First-principles data

WNb4Se10 in R3m, +1.5% biaxial strain in the (0001) plane
functional: r2SCAN+rVV10
DOS within ~0.4 eV of EF: 0.593 states/eV per atom
E_strained − E_unstrained: 5.942 meV/atom
avg. in-plane stress (+ = tension): 2.956 GPa

Mo3Sc4 in Cmme
functional: DFT (r2SCAN)
logarithmic derivative of the magnetic moment with respect to volume: 1.49
bulk modulus of elasticity: 84.1 GPa

LiMnP3O9 in P212121
functional: r2SCAN+U
conduction-band density-of-states effective mass: 0.52 m0
conduction band effective density of states Nc at 300 K: 9.5e+18 cm⁻³
energy separation to the next conduction band of the same spin: 0.66 eV
mh*: 31 m0
effective hole mass for density of states calculations: 14 m0
Nv at 300 K: 1.3e+21 cm⁻³

C16H21N3 in Cc
functional: r2SCAN+rVV10 shifted to the HSE06 gap
n∞: 1.69
high-frequency dielectric constant ε∞: 2.85
refractive index at a wavelength of 589 nm: 1.72
Δn (long-wavelength limit): 0.089
Δn(589 nm): 0.098
νd: 32

SnCuAsS4 in Imma
functional: HSE06 with spin–orbit coupling
Seebeck coefficient along a at zero doping and T = 600 K: -112 μV/K
Seebeck coefficient along a at zero doping and T = 900 K: -85 μV/K
intrinsic Seebeck coefficient along the b axis at 600 K: -102 μV/K
intrinsic Seebeck coefficient along the b axis at 900 K: -76 μV/K
undoped c-axis Seebeck coefficient at 600 K: -518 μV/K
undoped c-axis Seebeck coefficient at 900 K: -347 μV/K

InTe (indium monotelluride) in C2/m
functional: r2SCAN with spin–orbit coupling
hole-band spin splitting: 0.00 meV
α (VB spin splitting): 0.00 eV Å
conduction-band spin splitting: 0.00 meV
SOC-induced spin-splitting parameter α (conduction band): 0.00 eV Å

C6H8Mn3O10P2 in P2_1/c
functional: r2SCAN+rVV10 shifted to the HSE06 gap
threshold energy for direct absorption of 1 per micrometer: 5.08 eV
theoretical absorption edge offset above Eg: 0.58 eV
threshold energy for direct absorption of 10 per micrometer: 7.01 eV
absorption coefficient at 589 nm from direct transitions: 0.00 per μm
ideal solar cell efficiency η (thickness L = 0.5 μm, direct absorption): 0.0 %

PtSr4O6 in R-3c
functional: DFT (r2SCAN)
Fröhlich α (electrons): 5.56
mean energy of the longitudinal polar phonons: 47 meV